First-principles data

crystal & space group & observed & method & frequency of the strongest Raman-active phonon [cm^-1] & % of total integrated Raman intensity in the dominant peak & absolute Raman scattering efficiency of the strongest line [×10⁻⁹ per cm per sr] & Raman scattering efficiency integrated over the whole spectrum [×10⁻⁹ per cm per sr] & average electronic contribution to the dielectric constant \\
\hline
PbS (lead monosulfide) & Cmcm, no. 63 & PbS (NaCl type, Fm-3m): electronic permittivity 18.5 & r²SCAN+rVV10 and r²SCAN & 218 & 79 & 22000 & 28000 & 12.09 \\
K3TaF8 & P63mc & - & r2SCAN & 634 & 58 & 35 & 61 & 2.13 \\
Hf$_3$O$_3$N$_2$ & Cm, no. 8 & - & r2SCAN & 681 & 12 & 140 & 1100 & 5.02 \\
GaZnPS & R3m, no. 160 & - & r2SCAN & 361 & 33 & 170 & 510 & 7.25 \\